| Crystal | Space group | Functional | Result |
|---|---|---|---|
| V3RuN | Pm-3m | DFT-HSE06 | softest optical mode frequency at q = 0 (negative if unstable) 75.71 cm⁻¹ |
| C₁₆H₂₀ClNO₂ | P1̄ | r2SCAN+rVV10 shifted to the HSE06 gap | long-wavelength limit of the optical refractive index n∞ 1.71; electronic part of the relative permittivity (εel) 2.92; real part of the complex refractive index at 589 nm 1.74; double refraction at long wavelengths 0.206; Δn at 589 nm 0.236; Abbe coefficient 31 |